DFT results

According to r²SCAN+rVV10, monoclinic ThSrLi$_{2}$Cl$_{8}$ (P2/m) has an electron mass (at 21° from the normal to the bc plane) of 26 m_e.
At the DFT-r2SCAN level, Bi2Cu2O2SeS (P4mm) shows a mean electron effective mass of 0.36 m_e.
According to DFT-r2SCAN, rhombohedral Al$_{8}$Y$_{3}$La (R3m) has a states at the Fermi level per eV per atom of its element (La 5d) of 1.07, a states at the Fermi level per eV per atom of its element (La 4f) of 0.089, a states at the Fermi level per eV per atom of its element (Y 4d) of 1.03 and a states at the Fermi level per eV per atom of its element (Al 3p) of 0.39.
At the DFT-HSE06 level, rhombohedral BiScS$_{3}$ (R3c) shows a calculated band gap of 2.45 eV.